Calculated properties

formula & symmetry & theory & remark & result \\
\hline
In$_8$As$_7$Sb & I-42m, no. 121 & r2SCAN & - & volume of the unit cell 937.7 Å³; number of formula units Z 2 \\
ferrous orthosilicate & I-42m, no. 121 & LDA & not the ground state & volume of the unit cell 157.6 Å³; number of formula units Z 2 \\
ZrTaSi & P-62m, no. 189 & r2SCAN & - & volume of the unit cell (Z = 3) 161.1 Å³ \\
Ir$_2$B & P6$_3$/mmc, no. 194 & r2SCAN & - & volume of the unit cell (6 atoms) 71.04 Å³ \\
CaEuCdSb$_2$ & Cmc2$_1$, no. 36 & r2SCAN+rVV10 & - & volume of the unit cell (20 atoms) 611.6 Å³ \\
Sc3GaO6 & R3 & PET-OMat-S (machine-learned potential) & - & volume of the unit cell (hexagonal axes) 344.7 Å³; number of formula units Z 3; volume per atom 11.49 Å³ \\
CsPbInCl$_6$ & P312, no. 149 & PBEsol & - & volume of the unit cell (Z = 1) 325.5 Å³ \\
AgPdNiGa & Pmmm, no. 47 & r2SCAN & - & volume of the unit cell (4 atoms) 56.36 Å³ \\
Ag$_2$CdS$_2$ & P2$_1$/c, no. 14 & PET-OMAD-S (machine-learned potential) & - & volume of the unit cell 196.9 Å³; number of atoms in the cell 10 \\
PtNiAl2 & P4/mmm & PBEsol & - & volume of the unit cell (4 atoms) 52.13 Å³; volume per atom 13.03 Å³ \\
Pb$_2$Zn$_3$CdO$_6$ & C2, no. 5 & HISS+SOC & - & volume of the unit cell 315.3 Å³; number of formula units Z 2; volume per atom 13.14 Å³ \\
CeRh2P2 & P4/nmm & MACE-MPA-0 (machine-learned potential) & - & volume of the unit cell 165.2 Å³; number of formula units Z 2 \\
Na$_3$OsO$_4$ & P2/c, no. 13 & r2SCAN & - & volume of the unit cell 187.4 Å³; number of atoms in the cell 16 \\
Ti$_3$Br$_2$Cl$_4$ & P1, no. 1 & HSE06+D3 & - & volume of the unit cell 183.5 Å³; number of formula units Z 1 \\
Ba$_2$ScNaO$_4$ & P4/mmm, no. 123 & SCAN+rVV10 & - & volume of the unit cell 147.7 Å³; number of formula units Z 1 \\
SrCo$_2$Mn$_2$O$_8$ & R-3, no. 148 & PBE+U & - & volume of the unit cell (hexagonal axes) 476.6 Å³; number of formula units Z 3 \\
Ta7W2ReSb2 & P-4m2 & r2SCAN+rVV10 & - & volume of the unit cell (Z = 2) 418.3 Å³ \\
LuTiAl6 & P4/mmm & r2SCAN & - & volume of the unit cell (Z = 1) 133.7 Å³ \\
MnP-type FeAs & Pnma & LDA & - & volume of the unit cell (8 atoms) 101.1 Å³ \\
GeSi$_5$ & I-4m2, no. 119 & LDA & - & volume of the unit cell (12 atoms) 238.7 Å³ \\
Bi3MnFeSb3O14 & R-3m & PET-OMat-S (machine-learned potential) & not the ground state & volume of the unit cell (hexagonal axes) 884.1 Å³; number of formula units Z 3 \\
SbSiTe₃ & R3̄ & r2SCAN & - & volume of the unit cell (hexagonal axes, 30 atoms) 1025 Å³ \\
AlGa$_3$N$_2$Sb$_2$ & P3m1, no. 156 & PBEsol & - & volume of the unit cell 141.8 Å³; number of formula units Z 1; volume per atom 17.73 Å³ \\
PtCu$_2$ & P-3m1, no. 164 & PET-OMAD-S (machine-learned potential) & - & volume of the unit cell 38.48 Å³; number of atoms in the cell 3 \\